DFT results

Q: What does r2SCAN meta-GGA give for Sr5Ca24 in I-43m, cubic?
A: The total magnetic moment per atom is 0.00 μB/atom.

Task: estimate the r2SCAN meta-GGA result for HfNiRhIn in F-43m, cubic.
Answer: compression modulus 173 GPa

Task: estimate the N12 result for the (100) surface of La2RhAl4Ge2 in I4/mmm (6.4 Å film).
Answer: density of states within about 0.2 eV of the Fermi energy 0.582 states/eV per atom

Task: estimate the r2SCAN meta-GGA result for amorphous aluminum silicon yttrium oxynitride (Si/(Al+Si+Y) = 0.24, Y/(Al+Si+Y) = 0.13, N/(N+O) = 0.41) (remark: a learned potential made the glass).
Answer: static relative permittivity 10.5

Q: What does r2SCAN+rVV10 give for Ca2CdBr6 in C2/m, monoclinic?
A: The E_vac − E_CBM (monolayer) is 3.49 eV, the out-of-plane distance between a layer's outermost nuclei is 3.17 Å, the lattice strain on going from bulk to free-standing monolayer is 0.0 %, the bulk layer spacing d is 6.30 Å and the nearest atom-pair distance across the interlayer gap is 3.91 Å.

Q: What does AFQMC give for Sr2H4Se3S in Cm, monoclinic?
A: The atomisation energy per atom is 3.309 eV/atom.

Experiment gives SiO2 (amorphous, fused quartz fiber) a density of 2.2 g/cm³. Experiment gives SiO2 (phase not stated) a cohesive energy of 6.41 eV per atom.
Q: What does r2SCAN meta-GGA give for zeolite SSZ-24 (SiO2)?
A: The ΔE_hull is 21 meV per atom, the atomisation energy per atom is 6.45 eV/atom and the density ρ is 1.70 g/cm³.

Task: estimate the HSE06 hybrid DFT result for Mn3In4Cl10 in I4/mmm.
Answer: largest sphere-integrated Mn moment magnitude 4.43 Bohr magnetons

Task: estimate the r2SCAN+rVV10 result for WMo2Se6 in P-6m2, hexagonal.
Answer: band gap pressure coefficient -92.5 meV/GPa, calculated slope of Eg versus the natural logarithm of volume 3.20 eV, calculated direct band gap deformation potential ∂Eg,dir/∂ln V -1.21 eV and B 34.6 GPa

Task: estimate the r2SCAN meta-GGA result for SrCu2O2 in I41/amd, tetragonal.
Answer: centre wavenumber of the strongest Raman band 534 cm^-1, percent area of the most intense Raman band 65, Raman efficiency of the strongest peak 110 ×10⁻⁹ per cm per sr, total Raman efficiency S_tot 170 ×10⁻⁹ per cm per sr and average ion-clamped dielectric constant 5.56

Task: estimate the r2SCAN meta-GGA result for PtAl8 in I4/mmm, tetragonal.
Answer: V/N 15.5 Å3/atom

Task: estimate the r2SCAN+rVV10 result for Sr3Ga2As4 in C2/c, monoclinic (absolute temperature 300 K).
Answer: intragrain lattice thermal conductivity along a for a grain size of 100 nm 1.2 W/mK, lattice thermal conductivity along the b axis within a single 100 nm grain 1.5 W/mK and lattice contribution to the thermal conductivity along c within one grain of size 100 nm 1.2 W/mK

Task: estimate the r2SCAN meta-GGA result for Zr4RhGa in I422, tetragonal.
Answer: reflectivity for light of wavelength 450 nm 54 %, reflectivity for light of wavelength 550 nm 54 %, reflectivity for light of wavelength 633 nm 59 % and reflectivity for light of wavelength 650 nm 61 %

Q: What does r2SCAN and r2SCAN+rVV10 give for MgCdGe2As4 in I-4, tetragonal?
A: The high-frequency dielectric constant is 11.7, the phonon contribution to the static permittivity is 2.10, the refractive index (RI) is 3.42, the n_max − n_min is 0.092, the R (below Eg) is 0.299 and the electronic polarizability volume is 36.7 Å³ per formula unit.

Q: What does r2SCAN+rVV10 shifted to the HSE06 gap give for C13H18N2O3Sn in P-1, triclinic?
A: The energy at which direct absorption first reaches 1 per micrometre is 3.04 eV, the calculated absorption threshold measured from the band-gap energy is 0.01 eV, the energy at which direct absorption first reaches 10 per micrometre is 3.07 eV, the linear absorption coefficient (direct transitions, 589 nm) is 0.00 per μm and the η_max of an ideal 0.5 μm thick solar cell (direct transitions only) is 3.9 %.

Task: estimate the r2SCAN+rVV10 result for Cs4Hg2ZnBi2 in C2/m, monoclinic.
Answer: ΔE_hull 55 meV per atom, atomisation energy per atom 1.64 eV/atom, density ρ 5.90 g/cm³ and SOC-corrected formation energy -0.373 eV/atom